Simulation summary

r2SCAN+rVV10 predicts that AgPuTe2 (P-42_1m) has an energy above the hull (EAH) of 33 meV atom⁻¹, a cohesive energy of 3.87 eV atom⁻¹, a density ρ of 8.24 g/cm3 and an E_form (SOC) of -0.865 eV atom⁻¹. Experimentally, Sr4Ga8Ge15 (type-I clathrate, Pm-3n) has a thermal conductivity of 1 W/(m K) (298 K). Boltzmann equation in r2SCAN+rVV10 gives Sr4Ga8Ge15 (R3) (temperature: 300) a BTE-calculated mean phonon thermal conductivity κph at room temperature using the r²SCAN functional of 0.51 W/mK, a lattice thermal conductivity along the least conductive direction at room temperature (BTE, r2SCAN) of 0.49 W/mK, a lattice thermal conductivity anisotropy ratio κ_max/κ_min at room temperature (BTE, r2SCAN) of 1.11, a mean phonon Γ/ω (r2SCAN+vdW, 300 K) of 5.0 % and a relative coherence contribution to the lattice thermal conductivity at room temperature (dispersion-corrected r2SCAN) of 54 %. DFT-PBEsol predicts that Ti2Si (I4/mcm) has a net magnetic moment μ of 0.0 μB/atom. DFT-r2SCAN predicts that AgCdAsO4 (Pnma) has a net magnetic moment μ of 0.0 μB/atom.